DFT results

compound	space group	theory	Sr RMS displacement per axis at 0 K [Å]	Mg RMS displacement per axis at 0 K [Å]	P RMS displacement per axis at 0 K [Å]	O RMS displacement per axis at 0 K [Å]
SrMgP2O7	P21/c	r2SCAN meta-GGA	0.042	0.052	0.041	0.059